Calculated properties

[hybrid DFT (HSE06)] strontium uranium nitride (Sr4UN4) (space group C2/m): calculated E_gap with SO coupling = 0.00 eV
[DFT (r2SCAN)] Ti-Ta-Mo compound TiTa3Mo (space group Cm): calculated E_gap with SO coupling = 0.00 eV